Computed values

r2SCAN+U predicts that Na5MoO5 in C2/m, No. 12 has a field gradient Vzz (Mo) of 15.3 ×10²¹ V/m², a field gradient's asymmetry (Mo) of 0.34, a quadrupole coupling size (Mo) of 8.14 MHz and a highest NQR line (Mo) of 2.39 MHz.
DFT (r2SCAN) gives Mg2Ag3Zn3 in Pmmm, No. 47 a field gradient Vzz (Mg) of -0.16 ×10²¹ V/m², a field gradient's asymmetry (Mg) of 0.96, a quadrupole coupling size (Mg) of 0.792 MHz and a highest NQR line (Mg) of 0.211 MHz.
DFT (r2SCAN) gives FeCoB in Fmmm a field gradient Vzz (Fe) of 4.09 ×10²¹ V/m², a field gradient's asymmetry (Fe) of 0.34, a field gradient Vzz (Co) of 0.94 ×10²¹ V/m², a field gradient's asymmetry (Co) of 0.99, a quadrupole coupling size (Co) of 9.53 MHz and a highest NQR line (Co) of 1.83 MHz.
r2SCAN+U gives Ac2ZnFeO6 in C2/m a field gradient Vzz (Zn) of 0.25 ×10²¹ V/m², a field gradient's asymmetry (Zn) of 0.54, a quadrupole coupling size (Zn) of 0.751 MHz, a highest NQR line (Zn) of 0.214 MHz, a field gradient Vzz (Fe) of 0.23 ×10²¹ V/m² and a field gradient's asymmetry (Fe) of 0.42.
DFT (r2SCAN) gives Co2Pt3Zn in P4/mmm, No. 123 a field gradient Vzz (Co) of -6.47 ×10²¹ V/m², a field gradient's asymmetry (Co) of 0.00, a quadrupole coupling size (Co) of 65.7 MHz, a highest NQR line (Co) of 14.1 MHz, a field gradient Vzz (Zn) of -2.45 ×10²¹ V/m² and a field gradient's asymmetry (Zn) of 0.00.
r2SCAN+U+rVV10 gives Rb3Hg2MnCl9 in P-3m1, No. 164 a field gradient Vzz (Mn) of 0.177 ×10²¹ V/m², a field gradient's asymmetry (Mn) of 0.14, a quadrupole coupling size (Mn) of 1.41 MHz and a highest NQR line (Mn) of 0.422 MHz.
DFT (r2SCAN) gives LaMgCdGe2 in I-4m2 a field gradient Vzz (La) of 5.65 ×10²¹ V/m², a field gradient's asymmetry (La) of 0.00, a quadrupole coupling size (La) of 28.1 MHz, a highest NQR line (La) of 6.03 MHz, a field gradient Vzz (Mg) of -0.34 ×10²¹ V/m² and a field gradient's asymmetry (Mg) of 0.00.
DFT (r2SCAN) predicts that InSn3 in I4/mmm, No. 139 has a field gradient Vzz (In) of -3.40 ×10²¹ V/m², a field gradient's asymmetry (In) of 0.00, a quadrupole coupling size (In) of 63.5 MHz and a highest NQR line (In) of 10.6 MHz.
DFT (r2SCAN) predicts that Sc3S2 in R-3c, No. 167 has a field gradient Vzz (Sc) of -2.01 ×10²¹ V/m², a field gradient's asymmetry (Sc) of 0.99, a quadrupole coupling size (Sc) of 10.7 MHz, a highest NQR line (Sc) of 2.06 MHz, a field gradient Vzz (S) of -1.16 ×10²¹ V/m² and a field gradient's asymmetry (S) of 0.00.
DFT (r2SCAN) predicts that MgTi2NiPt2Zn2 in P-4m2 has a field gradient Vzz (Mg) of 0.31 ×10²¹ V/m², a field gradient's asymmetry (Mg) of 0.01, a quadrupole coupling size (Mg) of 1.47 MHz, a highest NQR line (Mg) of 0.441 MHz, a field gradient Vzz (Ti) of -0.60 ×10²¹ V/m² and a field gradient's asymmetry (Ti) of 0.03.
r2SCAN+rVV10 predicts that Cd3In2Cl8 in C2/m, No. 12 has a field gradient Vzz (In) of -2.93 ×10²¹ V/m², a field gradient's asymmetry (In) of 0.32, a quadrupole coupling size (In) of 54.6 MHz and a highest NQR line (In) of 9.02 MHz.
r2SCAN+U+rVV10 gives CsMnTiBr6 in C2, No. 5 a field gradient Vzz (Cs) of -6.32 ×10²¹ V/m², a field gradient's asymmetry (Cs) of 0.02, a quadrupole coupling size (Cs) of 0.524 MHz, a highest NQR line (Cs) of 0.112 MHz, a field gradient Vzz (Mn) of -0.32 ×10²¹ V/m² and a field gradient's asymmetry (Mn) of 0.92.
DFT (r2SCAN) predicts that La4ZnAl3 in P4/mmm has a field gradient Vzz (Zn) of 0.89 ×10²¹ V/m², a field gradient's asymmetry (Zn) of 0.00, a quadrupole coupling size (Zn) of 2.62 MHz and a highest NQR line (Zn) of 0.785 MHz.
r2SCAN+rVV10 predicts that InSnBi2 in P4/mmm, No. 123 has a field gradient Vzz (In) of -0.21 ×10²¹ V/m², a field gradient's asymmetry (In) of 0.00, a quadrupole coupling size (In) of 4.01 MHz, a highest NQR line (In) of 0.668 MHz, a field gradient Vzz (Sn) of -1.10 ×10²¹ V/m² and a field gradient's asymmetry (Sn) of 0.00.
r2SCAN+U predicts that wolframite-type MnReO4 has a field gradient Vzz (Mn) of -2.09 ×10²¹ V/m², a field gradient's asymmetry (Mn) of 0.93, a quadrupole coupling size (Mn) of 16.7 MHz, a highest NQR line (Mn) of 4.47 MHz, a field gradient Vzz (Re) of -7.74 ×10²¹ V/m² and a field gradient's asymmetry (Re) of 0.73.
r2SCAN+rVV10 predicts that NaGa2PaI8 in P2/m, No. 10 has a field gradient Vzz (Na) of -0.23 ×10²¹ V/m², a field gradient's asymmetry (Na) of 0.73, a quadrupole coupling size (Na) of 0.572 MHz, a highest NQR line (Na) of 0.310 MHz, a field gradient Vzz (Ga) of 4.77 ×10²¹ V/m² and a field gradient's asymmetry (Ga) of 0.25.
DFT (r2SCAN) gives Y3PdZn3Si2 in P-62m, No. 189 a field gradient Vzz (Y) of -2.58 ×10²¹ V/m², a field gradient's asymmetry (Y) of 0.38, a field gradient Vzz (Pd) of 0.96 ×10²¹ V/m², a field gradient's asymmetry (Pd) of 0.00, a quadrupole coupling size (Pd) of 15.3 MHz and a highest NQR line (Pd) of 4.58 MHz.
DFT (r2SCAN) predicts that AcAg2Ge2 in I4/mmm, No. 139 has a field gradient Vzz (Ac) of 6.75 ×10²¹ V/m², a field gradient's asymmetry (Ac) of 0.00, a field gradient Vzz (Ag) of -3.24 ×10²¹ V/m², a field gradient's asymmetry (Ag) of 0.00, a field gradient Vzz (Ge) of 6.64 ×10²¹ V/m² and a field gradient's asymmetry (Ge) of 0.00.
DFT (r2SCAN) gives Li5NbO5 in C2/c, No. 15 a field gradient Vzz (Nb) of 10.0 ×10²¹ V/m², a field gradient's asymmetry (Nb) of 0.18, a quadrupole coupling size (Nb) of 77.6 MHz and a highest NQR line (Nb) of 12.9 MHz.
DFT (r2SCAN) predicts that In2Mo15Se19 in R-3c, No. 167 has a field gradient Vzz (In) of 2.07 ×10²¹ V/m², a field gradient's asymmetry (In) of 0.00, a quadrupole coupling size (In) of 38.7 MHz and a highest NQR line (In) of 6.45 MHz.
DFT (r2SCAN) gives BaAg3Ga2 in P6/mmm, No. 191 a field gradient Vzz (Ba) of 4.70 ×10²¹ V/m², a field gradient's asymmetry (Ba) of 0.00, a quadrupole coupling size (Ba) of 26.8 MHz, a highest NQR line (Ba) of 13.4 MHz, a field gradient Vzz (Ag) of 5.13 ×10²¹ V/m² and a field gradient's asymmetry (Ag) of 0.23.
r2SCAN+rVV10 gives CH4AgClN2S in Pbca, No. 61 a field gradient Vzz (Ag) of 6.57 ×10²¹ V/m², a field gradient's asymmetry (Ag) of 0.87, a field gradient Vzz (C) of 2.93 ×10²¹ V/m², a field gradient's asymmetry (C) of 0.06, a field gradient Vzz (S) of 19.4 ×10²¹ V/m² and a field gradient's asymmetry (S) of 0.03.
r2SCAN+rVV10 gives Ba8Pt3As in R-3m a field gradient Vzz (As) of 3.57 ×10²¹ V/m², a field gradient's asymmetry (As) of 0.00, a quadrupole coupling size (As) of 26.8 MHz and a highest NQR line (As) of 13.4 MHz.
r2SCAN+rVV10 gives C10H8Cl2I2N2Pt in C2/c, No. 15 a field gradient Vzz (N) of -3.56 ×10²¹ V/m², a field gradient's asymmetry (N) of 0.04, a quadrupole coupling size (N) of 1.76 MHz, a highest NQR line (N) of 1.34 MHz, a field gradient Vzz (I) of 116 ×10²¹ V/m² and a field gradient's asymmetry (I) of 0.08.
r2SCAN+U predicts that Mg30MnVO32 in P4/mmm has a field gradient Vzz (Mn) of -1.32 ×10²¹ V/m², a field gradient's asymmetry (Mn) of 0.00, a quadrupole coupling size (Mn) of 10.5 MHz, a highest NQR line (Mn) of 3.16 MHz, a field gradient Vzz (V) of -1.53 ×10²¹ V/m² and a field gradient's asymmetry (V) of 0.00.
DFT (r2SCAN) predicts that PdAlPaO6 in P312, No. 149 has a field gradient Vzz (O) of 10.5 ×10²¹ V/m², a field gradient's asymmetry (O) of 0.55, a quadrupole coupling size (O) of 6.49 MHz and a highest NQR line (O) of 1.85 MHz.
DFT (r2SCAN) predicts that La2Ir3PtSn4 in P-4m2, No. 115 has a field gradient Vzz (La) of 6.86 ×10²¹ V/m², a field gradient's asymmetry (La) of 0.21, a quadrupole coupling size (La) of 34.1 MHz and a highest NQR line (La) of 7.28 MHz.
r2SCAN+U predicts that SrLa3Mn4O12 in Im-3m, No. 229 has a field gradient Vzz (Sr) of 0.00 ×10²¹ V/m², a field gradient Vzz (La) of 3.13 ×10²¹ V/m², a field gradient's asymmetry (La) of 0.00, a quadrupole coupling size (La) of 15.6 MHz, a highest NQR line (La) of 3.34 MHz and a field gradient Vzz (Mn) of 0.39 ×10²¹ V/m².
r2SCAN+rVV10 gives Sr8P5I in I-4, No. 82 a field gradient Vzz (I) of 3.13 ×10²¹ V/m², a field gradient's asymmetry (I) of 0.00, a quadrupole coupling size (I) of 52.1 MHz and a highest NQR line (I) of 15.6 MHz.
DFT (r2SCAN) gives BaP2TeS8 in R-3, No. 148 a field gradient Vzz (Te) of 5.73 ×10²¹ V/m² and a field gradient's asymmetry (Te) of 0.00.
r2SCAN+rVV10 gives AgIn3Te4 in P-4m2, No. 115 a field gradient Vzz (Ag) of -2.54 ×10²¹ V/m² and a field gradient's asymmetry (Ag) of 0.00.
DFT (r2SCAN) gives LaMg4Ni2 in Cmmm a field gradient Vzz (La) of 8.78 ×10²¹ V/m², a field gradient's asymmetry (La) of 0.13, a quadrupole coupling size (La) of 43.7 MHz, a highest NQR line (La) of 9.35 MHz, a field gradient Vzz (Ni) of -1.20 ×10²¹ V/m² and a field gradient's asymmetry (Ni) of 0.32.